| formula | symmetry | case | theory | result |
|---|---|---|---|---|
| orthorhombic SrSeO4 | Cmcm | at 300 K | DFT (r2SCAN) | cubic anharmonicity of the forces at classical thermal amplitudes as a percentage of the harmonic term 16 |
| hexagonal AlNiDy3S7 | P6_3 | at 600 K | DFT (r2SCAN) | cubic anharmonicity of the forces at classical thermal amplitudes as a percentage of the harmonic term 25; percent of heat-carrying phonon scattering due to four-phonon processes 10; percentage of lattice thermal conductivity from wave-like tunnelling 26 |